Task: estimate the DFT-PBEsol result for FeSb2 (I4/mcm).
Answer: net moment per formula unit 1.95 μB

Q: What does DFT (r2SCAN) give for Mn2Fe3Ge (P63/mmc)?
A: The net moment per formula unit is 14.42 μB.

Q: What does r2SCAN+rVV10 give for Sn5In2Ni9Rb2 (P-3m1) (remark: the magnetic order is undecided)?
A: The net moment per formula unit is 0.70 μB.

Task: estimate the DFT (r2SCAN) result for ThRu (Pm-3m).
Answer: net moment per formula unit 0.00 μB

Q: What does DFT (r2SCAN) give for MoNa2Cl4F2 (C2/m) (remark: another spin order may be lower)?
A: The net moment per formula unit is 2.00 μB.

Task: estimate the DFT-PBE result for L12 PdNi3 (Pm-3m).
Answer: net moment per formula unit 2.48 μB

Q: What does r2SCANh give for Sr3HfO5 (I4/mcm)?
A: The net moment per formula unit is 0.00 μB.

Task: estimate the r2SCAN+rVV10 result for Rb2U2TiSe6 (C2/m).
Answer: net moment per formula unit 6.00 μB

Q: What does LAK give for WCrN2 (Imm2) (remark: another spin order may be lower)?
A: The net moment per formula unit is 1.98 μB.

Task: estimate the DFT-PBE result for PbI2 (I4/mmm).
Answer: net moment per formula unit 0.00 μB

Task: estimate the vdW-DF-cx result for SnPbI4 (P2/m).
Answer: net moment per formula unit 0.00 μB

Q: What does rSCAN give for Fe2Pd6CuAg (Cm) (remark: another spin order may be lower)?
A: The net moment per formula unit is 7.63 μB.

Task: estimate the DFT (r2SCAN) result for Ca4NaB3N6 (Im-3m).
Answer: net moment per formula unit 0.00 μB

Q: What does DFT (r2SCAN) give for AlZnAsSe (P3m1)?
A: The net moment per formula unit is 0.00 μB.

Q: What does rSCAN give for Ni3Pt2Co3 (P4mm) (remark: another spin order may be lower)?
A: The net moment per formula unit is 8.78 μB.

Task: estimate the DFT (r2SCAN) result for Ga2ErSm2 (P4/mbm) (remark: 4f moments left out).
Answer: net moment per formula unit 0.00 μB